{"compound": "TiPtSi", "space_group": "F-43m, No. 216", "method": "PET-OMAD-S (machine-learned potential)", "lowest optical phonon at the zone centre (negative if imaginary) [cm⁻¹]": 254.2, "mean linear thermal expansion coefficient at 300 K [10⁻⁶/K]": 6.391, "mean Grüneisen parameter at 300 K": 1.512, "heat capacity at constant pressure at 300 K [J/(mol K)]": 67.17, "entropy at 298.15 K [J/(mol K)]": 80.10}
{"compound": "barium tungstate (BaWO4)", "space_group": "I41/amd, No. 141", "method": "DFT-r2SCAN", "lowest optical phonon at the zone centre (negative if imaginary) [cm⁻¹]": 53.15, "mean Grüneisen parameter at 300 K": 0.383, "heat capacity at constant pressure at 300 K [J/(mol K)]": 116.88, "entropy at 298.15 K [J/(mol K)]": 163.38, "experiment": "BaWO4 (I41/a): heat capacity 133.8 J/(mol K) (298 K); BaWO4 (tetragonal, I41/a): standard entropy 152 J/(mol K)"}
{"compound": "In2Al3Sb5", "space_group": "I-4m2, No. 119", "method": "DFT-r2SCAN", "lowest optical phonon at the zone centre (negative if imaginary) [cm⁻¹]": 39.19, "mean linear thermal expansion coefficient at 300 K [10⁻⁶/K]": 4.410, "mean Grüneisen parameter at 300 K": 0.547, "heat capacity at constant pressure at 300 K [J/(mol K)]": 233.8, "entropy at 298.15 K [J/(mol K)]": 374.6}
{"compound": "titanium diselenide (TiSe2)", "space_group": "Fd-3m, No. 227", "method": "PET-OMAD-S (machine-learned potential)", "lowest optical phonon at the zone centre (negative if imaginary) [cm⁻¹]": 83.86, "mean linear thermal expansion coefficient at 300 K [10⁻⁶/K]": 15.63, "mean Grüneisen parameter at 300 K": 1.199, "heat capacity at constant pressure at 300 K [J/(mol K)]": 72.06, "entropy at 298.15 K [J/(mol K)]": 104.16}
{"compound": "Ni2Sn3", "space_group": "P63/mmc, No. 194", "method": "DFT-r2SCAN", "lowest optical phonon at the zone centre (negative if imaginary) [cm⁻¹]": 64.85, "mean linear thermal expansion coefficient at 300 K [10⁻⁶/K]": 13.03, "mean Grüneisen parameter at 300 K": 1.954, "heat capacity at constant pressure at 300 K [J/(mol K)]": 123.40, "entropy at 298.15 K [J/(mol K)]": 186.40}
{"compound": "ScAuIn", "space_group": "F-43m, No. 216", "method": "PET-OMAD-S (machine-learned potential)", "lowest optical phonon at the zone centre (negative if imaginary) [cm⁻¹]": 134.7, "mean linear thermal expansion coefficient at 300 K [10⁻⁶/K]": 13.77, "mean Grüneisen parameter at 300 K": 2.056, "heat capacity at constant pressure at 300 K [J/(mol K)]": 74.01, "entropy at 298.15 K [J/(mol K)]": 118.41}
{"compound": "Ti3Ge", "space_group": "Pm-3n", "method": "DFT-PBEsol", "lowest optical phonon at the zone centre (negative if imaginary) [cm⁻¹]": 135.5, "mean linear thermal expansion coefficient at 300 K [10⁻⁶/K]": 9.535, "mean Grüneisen parameter at 300 K": 1.482, "heat capacity at constant pressure at 300 K [J/(mol K)]": 98.48, "entropy at 298.15 K [J/(mol K)]": 123.28}
{"compound": "Au3TaSe2Te2", "space_group": "Cmm2", "method": "DFT-PBEsol", "lowest optical phonon at the zone centre (negative if imaginary) [cm⁻¹]": 34.93, "mean linear thermal expansion coefficient at 300 K [10⁻⁶/K]": 9.189, "mean Grüneisen parameter at 300 K": 0.653, "heat capacity at constant pressure at 300 K [J/(mol K)]": 194.00, "entropy at 298.15 K [J/(mol K)]": 358.96}
{"compound": "MgSi2", "space_group": "R-3m", "method": "PET-OMAD-S (machine-learned potential)", "lowest optical phonon at the zone centre (negative if imaginary) [cm⁻¹]": 175.4, "mean linear thermal expansion coefficient at 300 K [10⁻⁶/K]": 11.87, "thermal expansion coefficient across the c axis at 300 K [10⁻⁶/K]": 11.77, "thermal expansion coefficient along the c axis at 300 K [10⁻⁶/K]": 12.06, "mean Grüneisen parameter at 300 K": 1.239, "heat capacity at constant pressure at 300 K [J/(mol K)]": 66.33}
{"compound": "delafossite PdCoO2", "space_group": "R-3m", "method": "PET-OMAD-S (machine-learned potential)", "lowest optical phonon at the zone centre (negative if imaginary) [cm⁻¹]": 153.4, "mean linear thermal expansion coefficient at 300 K [10⁻⁶/K]": 5.851, "thermal expansion coefficient across the c axis at 300 K [10⁻⁶/K]": 6.595, "thermal expansion coefficient along the c axis at 300 K [10⁻⁶/K]": 4.362, "mean Grüneisen parameter at 300 K": 1.290, "heat capacity at constant pressure at 300 K [J/(mol K)]": 71.68}
{"compound": "NbAl", "space_group": "P-6m2", "method": "DFT-r2SCAN", "lowest optical phonon at the zone centre (negative if imaginary) [cm⁻¹]": 177.4, "mean linear thermal expansion coefficient at 300 K [10⁻⁶/K]": 6.904, "thermal expansion coefficient across the c axis at 300 K [10⁻⁶/K]": 7.556, "thermal expansion coefficient along the c axis at 300 K [10⁻⁶/K]": 5.601, "mean Grüneisen parameter at 300 K": 1.366, "heat capacity at constant pressure at 300 K [J/(mol K)]": 46.68}
{"compound": "GeSi3", "space_group": "P-6m2, No. 187", "method": "DFT-PBEsol", "lowest optical phonon at the zone centre (negative if imaginary) [cm⁻¹]": 68.35, "mean linear thermal expansion coefficient at 300 K [10⁻⁶/K]": 2.856, "thermal expansion coefficient across the c axis at 300 K [10⁻⁶/K]": 2.685, "thermal expansion coefficient along the c axis at 300 K [10⁻⁶/K]": 3.198, "mean Grüneisen parameter at 300 K": 0.448, "heat capacity at constant pressure at 300 K [J/(mol K)]": 83.24}
{"compound": "strontium disulfide (SrS2)", "space_group": "I4/mcm, No. 140", "method": "PET-OMAD-S (machine-learned potential)", "lowest optical phonon at the zone centre (negative if imaginary) [cm⁻¹]": 42.17, "mean linear thermal expansion coefficient at 300 K [10⁻⁶/K]": 11.72, "thermal expansion coefficient across the c axis at 300 K [10⁻⁶/K]": 9.747, "thermal expansion coefficient along the c axis at 300 K [10⁻⁶/K]": 15.68, "mean Grüneisen parameter at 300 K": 1.083, "heat capacity at constant pressure at 300 K [J/(mol K)]": 69.84}
{"compound": "Cu3Ni", "space_group": "Pm-3m, No. 221", "method": "DFT-r2SCAN", "lowest optical phonon at the zone centre (negative if imaginary) [cm⁻¹]": 180.6, "mean linear thermal expansion coefficient at 300 K [10⁻⁶/K]": 13.03, "mean Grüneisen parameter at 300 K": 1.976, "heat capacity at constant pressure at 300 K [J/(mol K)]": 96.64, "entropy at 298.15 K [J/(mol K)]": 120.76}
{"compound": "BaMgPF", "space_group": "P4/nmm, No. 129", "method": "DFT-r2SCAN", "lowest optical phonon at the zone centre (negative if imaginary) [cm⁻¹]": 77.38, "mean linear thermal expansion coefficient at 300 K [10⁻⁶/K]": 13.88, "mean Grüneisen parameter at 300 K": 1.260, "heat capacity at constant pressure at 300 K [J/(mol K)]": 92.56, "entropy at 298.15 K [J/(mol K)]": 118.52}
{"compound": "Zr2RuRh", "space_group": "Fm-3m", "method": "DFT-PBEsol", "lowest optical phonon at the zone centre (negative if imaginary) [cm⁻¹]": 139.8, "mean linear thermal expansion coefficient at 300 K [10⁻⁶/K]": 8.287, "mean Grüneisen parameter at 300 K": 1.978, "heat capacity at constant pressure at 300 K [J/(mol K)]": 99.12, "entropy at 298.15 K [J/(mol K)]": 146.04}